compound  symmetry  functional  result
monoclinic Rb3SmTe6Tm2  C2/m  r²SCAN+rVV10 shifted to the HSE06 gap  n(0) 2.47; clamped-ion dielectric permittivity ε(∞) 6.09; real refractive index (589 nm) 2.75; birefringence Δn at long wavelengths 0.152; Δn at 589 nm 0.270; E_onset (direct absorption, α = 1/μm) 2.90 eV
triclinic Ho5O12V2  P-1  r²SCAN+U shifted to the HSE06 gap  n(0) 2.27; clamped-ion dielectric permittivity ε(∞) 5.14; birefringence Δn at long wavelengths 0.394; Δn at 589 nm 2.371; E_onset (direct absorption, α = 1/μm) 1.80 eV